[r2SCANh] orthorhombic MgNi2O4 in Imma: magnetic moment = 0.00 μB per formula unit
[r2SCAN+rVV10] tetragonal Cs3AgCl4 in P-4m2: magnetic moment = 0.00 μB per formula unit